At the BEEF-vdW, on RPBE's structures level, the (110) surface of Sc5Rh4Si10 (space group P4/mbm) shows a H adsorption energy (BEEF-vdW) of -0.35 eV, a BEEF-vdW adsorption energy of CO of -1.37 eV and a hydrogen adsorption energy minus CO adsorption energy calculated with the BEEF-vdW functional of 1.02 eV.